| Crystal | Space group | Case | Functional | Lowest total energy found for defects 2.52 Å apart minus that of the nearest pair in the +2 charge state [eV] | Lowest total energy found for defects 2.95 Å apart minus that of the nearest pair in the +2 charge state [eV] | Lowest total energy found for defects 3.56 Å apart minus that of the nearest pair in the +2 charge state [eV] |
|---|---|---|---|---|---|---|
| C | Fd-3m, no. 227 | substitutional phosphorus adjacent to substitutional nitrogen | DFT (r2SCAN) | 0.26 | 0.09 | -0.03 |